Q: What does r²SCAN give for WCa2N3 (space group P-1, No. 2)?
A: The mean Bader basin volume V_Bader of Ca is 12.9 Å^3, the mean Bader basin volume V_Bader of W is 13.7 Å^3 and the mean Bader basin volume V_Bader of N is 17.3 Å^3.

Task: estimate the r²SCAN result for AlGa4In3Ba2 (space group P-4m2, No. 115).
Answer: mean Bader basin volume V_Bader of Ba 27.8 Å^3, mean Bader basin volume V_Bader of In 26.6 Å^3, mean Bader basin volume V_Bader of Ga 24.7 Å^3 and mean Bader basin volume V_Bader of Al 20.0 Å^3

Q: What does r²SCAN give for Al2Ag4Y (space group I4/mmm, No. 139)?
A: The mean Bader basin volume V_Bader of Y is 15.8 Å^3, the mean Bader basin volume V_Bader of Ag is 21.5 Å^3 and the mean Bader basin volume V_Bader of Al is 13.0 Å^3.

Task: estimate the r²SCAN result for Zn2Ag4MgBa (space group R-3m, No. 166).
Answer: mean Bader basin volume V_Bader of Ba 30.2 Å^3, mean Bader basin volume V_Bader of Mg 6.1 Å^3, mean Bader basin volume V_Bader of Ag 25.0 Å^3 and mean Bader basin volume V_Bader of Zn 17.8 Å^3

Task: estimate the r²SCAN result for HfAu4Al3 (space group R-3m).
Answer: mean Bader basin volume V_Bader of Hf 13.7 Å^3, mean Bader basin volume V_Bader of Au 25.1 Å^3 and mean Bader basin volume V_Bader of Al 7.4 Å^3

Q: What does r²SCAN give for La3Au2Zn2Si4 (space group Immm)?
A: The mean Bader basin volume V_Bader of La is 22.0 Å^3, the mean Bader basin volume V_Bader of Au is 26.9 Å^3, the mean Bader basin volume V_Bader of Zn is 15.7 Å^3 and the mean Bader basin volume V_Bader of Si is 20.4 Å^3.

Task: estimate the r²SCAN result for RuNaCs2F6 (space group Fm-3m, No. 225).
Answer: mean Bader basin volume V_Bader of Cs 30.6 Å^3, mean Bader basin volume V_Bader of Na 8.5 Å^3, mean Bader basin volume V_Bader of Ru 12.0 Å^3 and mean Bader basin volume V_Bader of F 14.3 Å^3

Task: estimate the r²SCAN+U result for Fe3NiLi3O8 (space group R-3m, No. 166).
Answer: mean Bader basin volume V_Bader of Li 3.0 Å^3, mean Bader basin volume V_Bader of Ni 6.6 Å^3, mean Bader basin volume V_Bader of Fe 7.6 Å^3 and mean Bader basin volume V_Bader of O 13.0 Å^3

Q: What does r²SCAN give for BaSCNCl (space group P21/m, No. 11)?
A: The mean Bader basin volume V_Bader of Ba is 26.2 Å^3, the mean Bader basin volume V_Bader of C is 11.3 Å^3, the mean Bader basin volume V_Bader of N is 19.3 Å^3, the mean Bader basin volume V_Bader of S is 28.5 Å^3 and the mean Bader basin volume V_Bader of Cl is 32.1 Å^3.

Q: What does r²SCAN+U+rVV10 give for MnC6O6N2H6S2F6 (space group P-1, No. 2)?
A: The mean Bader basin volume V_Bader of F is 15.5 Å^3.

Task: estimate the r²SCAN+rVV10 result for C6H6N2O2 (space group P21/c, No. 14).
Answer: mean Bader basin volume V_Bader of C 8.5 Å^3, mean Bader basin volume V_Bader of H 4.0 Å^3, mean Bader basin volume V_Bader of O 17.5 Å^3 and mean Bader basin volume V_Bader of N 14.4 Å^3

Task: estimate the r²SCAN result for Sn2PdNiZr2 (space group Pm, No. 6).
Answer: mean Bader basin volume V_Bader of Zr 15.3 Å^3, mean Bader basin volume V_Bader of Ni 17.8 Å^3, mean Bader basin volume V_Bader of Pd 22.8 Å^3 and mean Bader basin volume V_Bader of Sn 25.1 Å^3

Task: estimate the r²SCAN+U result for PuNa3I6 (space group C2, No. 5).
Answer: mean Bader basin volume V_Bader of Na 10.4 Å^3, mean Bader basin volume V_Bader of Pu 22.9 Å^3 and mean Bader basin volume V_Bader of I 56.4 Å^3

Q: What does r²SCAN give for MnNi15Al4 (space group P4/mmm)?
A: The mean Bader basin volume V_Bader of Mn is 10.0 Å^3, the mean Bader basin volume V_Bader of Ni is 12.7 Å^3 and the mean Bader basin volume V_Bader of Al is 5.0 Å^3.

Q: What does r²SCAN give for Zr2Sc7 (space group Cmcm, No. 63)?
A: The mean Bader basin volume V_Bader of Sc is 17.9 Å^3 and the mean Bader basin volume V_Bader of Zr is 45.6 Å^3.

Task: estimate the r²SCAN result for AlZn2PdSc4 (space group R-3m, No. 166).
Answer: mean Bader basin volume V_Bader of Sc 12.0 Å^3, mean Bader basin volume V_Bader of Pd 28.4 Å^3, mean Bader basin volume V_Bader of Zn 23.0 Å^3 and mean Bader basin volume V_Bader of Al 26.1 Å^3